| Formula | Symmetry | System | Theory | Remark | Result | experiment |
|---|---|---|---|---|---|---|
| (010)-oriented NiY2Ge6 surface | Amm2, orthorhombic | slab thickness = 4.0 Å | DFT-r2SCAN | - | calculated VBM–CBM gap 0.0 eV | - |
| Bi3La4Ba2N2 | I4/mmm, tetragonal | - | r2SCAN+rVV10 | - | density of states at the Fermi energy including spin-orbit interaction 0.31 per eV per atom | - |
| ordered Sr1.5Ca1.5Ag2 | Amm2, orthorhombic | - | DFT-r2SCAN | - | mean Bader charge on strontium atoms 1.24 e; mean Bader charge on calcium atoms 0.93 e; mean Bader charge on silver atoms -1.63 e | - |
| PdPt2Al2 | P4/mbm | - | DFT-r2SCAN | - | interband imaginary permittivity ε″ at 3 eV 11; interband imaginary permittivity ε″ at 5 eV 6.8 | - |
| C17H14O7 | P-1, triclinic | - | r2SCAN+rVV10 | - | electron effective mass m* 10.00 m0 | - |
| Y6AsSe5 | C2/m, monoclinic | - | DFT-r2SCAN | - | ω_p 4.39 eV; root-mean-square Fermi velocity 6.47 ×10⁵ m/s; ρ·λ 17.6 ×10⁻¹⁶ Ω m²; lowest Drude plasma frequency 3.97 eV; maximum Drude plasma frequency 4.69 eV; resistivity × MFP along the best axis 15.8 ×10⁻¹⁶ Ω m² | - |
| SnRhY | Pnma, orthorhombic | - | DFT-r2SCAN | - | reflectance at a wavelength of 450 nm 42 %; reflectance at a wavelength of 550 nm 47 %; reflectance at a wavelength of 633 nm 47 %; reflectance at a wavelength of 650 nm 46 % | - |
| B1 lithium hydride | - | - | PET-OMat (a learned potential that was trained on PBE), at its own relaxed structure and not DFT's | - | formation energy from the elements -0.4 eV atom⁻¹ | formation enthalpy -90.5 kJ/mol (fcc) |
| cinnabar-type mercury(II) selenide | P3121, trigonal | temperature: 600, bands: hse06, carriers: electrons, doping: 19 | phonons at Γ and the response to a field (r2SCAN+rVV10) | - | relative permittivity ε_r (static, AMSET input) 23.1; effective polar optical phonon energy ħω_po 12 meV | - |
| LiCuCO3 | P21/c | interstitial Cu | DFT-HSE06 | further charges may be stable | (+1/−1) charge transition level above the VBM 1.80 eV; (+1/−1) charge transition level below the CBM 1.76 eV | - |
| Al2Ga3InN6 | C222, orthorhombic | (001) biaxial strain, ε = -2% | DFT (LDA) | - | cell volume per atom 11 Å3/atom | - |
| W2NbMnLi4O12 | P1, triclinic | - | r2SCAN+U | - | energy above hull (E_hull) 35 meV atom⁻¹; ρ 5.98 g/cm3 | - |